When AlSbSi₂As₈Te₆ (space group R3) is calculated with r2SCAN+rVV10, the ρ is 4.83 g/cm^3, the signed distance to the hull of all other phases (positive above) is 22 meV per atom and the cohesive energy of the solid is 3.20 eV per atom.
We ran r2SCAN meta-GGA on Ga4BiSb3 (space group P-43m) and found that its ρ is 5.98 g/cm^3, its signed distance to the hull of all other phases (positive above) is 4 meV per atom, its cohesive energy of the solid is 2.84 eV per atom and its D(EF) is 0.00 per eV per atom.
We ran r2SCAN meta-GGA on CaCuAs (space group P6₃/mmc) and found that its ρ is 4.98 g/cm^3, its signed distance to the hull of all other phases (positive above) is -87 meV per atom and its cohesive energy of the solid is 3.90 eV per atom.
When AgAlO₂ (space group I4̄2d) is calculated with r2SCAN meta-GGA, the ρ is 5.473 g/cm^3, the mean nearest-neighbor separation is 1.920 Å, the a is 4.980 Å, the lattice parameter c is 8.164 Å and the ⟨dNN⟩ (O site, 4-fold coordination) is 2.080 Å.
When Rh₃Te₈ (space group R3̄) is calculated with r2SCAN+rVV10, the ρ is 8.19 g/cm^3, the signed distance to the hull of all other phases (positive above) is -19 meV per atom, the cohesive energy of the solid is 3.82 eV per atom and the D(EF) is 0.30 per eV per atom.
We ran r2SCAN+rVV10 on a-La₀.₃Zr₀.₂₉Al₀.₂₄Hf₀.₁₇O₁.₇₃ (remark: a learned potential made the glass) and found that its mass density is 5.976 g/cm^3, its elastic modulus (E) is 125.056 GPa, its mean cationic coordination number ⟨CN⟩ is 6.126, its bond length averaged over all bonds is 2.203 Å and its energy of formation is -3.625 eV per atom.
We ran GGA-PBEsol on Fe5GaSn2 (space group I4/mmm) and found that its ρ is 9.256 g/cm^3, its mean nearest-neighbor separation is 2.584 Å, its a is 5.706 Å, its lattice parameter c is 6.462 Å and its ⟨dNN⟩ (Sn site, 8-fold coordination) is 2.584 Å.
When Ho₃TlC (space group Pm3̄m) is calculated with r2SCAN+rVV10, the ρ is 10.40 g/cm^3, the signed distance to the hull of all other phases (positive above) is -152 meV per atom and the D(EF) is 0.06 per eV per atom.
We ran r2SCAN+U+rVV10 on LaVF₇ (space group P1̄) and found that its ρ is 4.10 g/cm^3 and its signed distance to the hull of all other phases (positive above) is 8 meV per atom.
When ScTi₄C₅ (space group I4/m) is calculated with r2SCAN meta-GGA, the ρ is 4.65 g/cm^3, the signed distance to the hull of all other phases (positive above) is 72 meV per atom, the cohesive energy of the solid is 6.92 eV per atom and the D(EF) is 0.24 per eV per atom.
We ran r2SCAN+rVV10 on a-La₀.₆₃Al₀.₁₉Hf₀.₀₉Y₀.₀₉OxNy (N/(N+O) = 0.32) (remark: a learned potential made the glass) and found that its mass density is 6.040 g/cm^3, its elastic modulus (E) is 83.087 GPa, its mean cationic coordination number ⟨CN⟩ is 5.656, its bond length averaged over all bonds is 2.361 Å and its energy of formation is -2.888 eV per atom.
We ran r2SCAN meta-GGA on Ti₄BN₂ (space group Cmcm) and found that its ρ is 4.94 g/cm^3, its signed distance to the hull of all other phases (positive above) is 51 meV per atom, its cohesive energy of the solid is 6.33 eV per atom and its D(EF) is 0.36 per eV per atom.
When CdSnO3 (space group Pnma) is calculated with r2SCAN meta-GGA, the ρ is 7.65 g/cm^3, the signed distance to the hull of all other phases (positive above) is 9 meV per atom and the cohesive energy of the solid is 4.21 eV per atom. Experimentally, CdSnO3 (Pnma) has a density of 7.615 g/cm³ (perovskite type, X-ray cell volume).
We ran r2SCAN meta-GGA on KCuMgTe₂ (space group P3m1) and found that its ρ is 4.22 g/cm^3, its signed distance to the hull of all other phases (positive above) is 27 meV per atom and its cohesive energy of the solid is 3.04 eV per atom.
When a-Ta₀.₃₉Zr₀.₃₁Hf₀.₃O₂.₁₉₅ is calculated with r2SCAN+rVV10 (remark: a learned potential made the glass), the mass density is 7.530 g/cm^3, the elastic modulus (E) is 116.862 GPa, the mean cationic coordination number ⟨CN⟩ is 6.161, the bond length averaged over all bonds is 2.061 Å and the energy of formation is -3.410 eV per atom.
When BaCaHgSb₂ (space group Cmc2₁) is calculated with r2SCAN+rVV10, the ρ is 6.11 g/cm^3, the signed distance to the hull of all other phases (positive above) is 86 meV per atom and the cohesive energy of the solid is 3.07 eV per atom.